{"compound": "VNbC", "space_group": "P3m1, #156", "method": "DFT (PBEsol)", "crystallographic density Dx [g cm⁻³]": 7.036, "average nearest-neighbour interatomic distance [angstrom]": 2.080, "length of lattice vector a [angstrom]": 3.002, "lattice constant c [angstrom]": 4.715, "average V-site bond length (3 nearest neighbors) [angstrom]": 2.038}
{"compound": "PbO2", "space_group": "P-3m1, #164", "method": "r2SCAN+rVV10", "crystallographic density Dx [g cm⁻³]": 9.25, "cohesive energy per atom [eV per atom]": 3.81, "experimental value": "PbO2 (P42/mnm): cohesive energy = 970.7 kJ/mol (298.15 K, atomisation enthalpy at 298 K); PbO2 (β, P42/mnm): density = 9.375 g/cm³ (single crystal)"}
{"compound": "Rb4IF3", "space_group": "Pm-3m", "method": "DFT (PBEsol)", "crystallographic density Dx [g cm⁻³]": 3.357, "average nearest-neighbour interatomic distance [angstrom]": 3.192, "length of lattice vector a [angstrom]": 6.383, "I–neighbour distance averaged over the 6 closest atoms [angstrom]": 3.192, "F–neighbour distance averaged over the 6 closest atoms [angstrom]": 3.192}
{"compound": "Ga2AlP2Sb", "space_group": "Cm", "method": "DFT (PBEsol)", "crystallographic density Dx [g cm⁻³]": 4.260, "average nearest-neighbour interatomic distance [angstrom]": 2.401, "length of lattice vector a [angstrom]": 13.28, "lattice parameter b [angstrom]": 4.008, "lattice constant c [angstrom]": 5.666, "β angle of the conventional unit cell [degrees]": 115.2}
{"compound": "Na2ZrSe3", "space_group": "P6_3/mcm, #193", "method": "DFT (PBE)", "crystallographic density Dx [g cm⁻³]": 4.13, "energy above the convex hull of competing phases [meV atom⁻¹]": 37, "cohesive energy per atom [eV per atom]": 3.98}
{"compound": "RhVO4", "space_group": "I4_1md, #109", "method": "r2SCAN+rVV10", "crystallographic density Dx [g cm⁻³]": 6.00, "cohesive energy per atom [eV per atom]": 5.58}
{"compound": "LuCo2B6", "space_group": "Immm, #71", "method": "r2SCAN meta-GGA", "crystallographic density Dx [g cm⁻³]": 7.69, "energy above the convex hull of competing phases [meV atom⁻¹]": 47, "cohesive energy per atom [eV per atom]": 6.10, "density of states at the Fermi level [per eV per atom]": 0.25}
{"compound": "La2Cu9Ga8", "space_group": "R-3m", "method": "r2SCAN meta-GGA", "crystallographic density Dx [g cm⁻³]": 7.99, "energy above the convex hull of competing phases [meV atom⁻¹]": 63, "cohesive energy per atom [eV per atom]": 3.75, "density of states at the Fermi level [per eV per atom]": 0.34}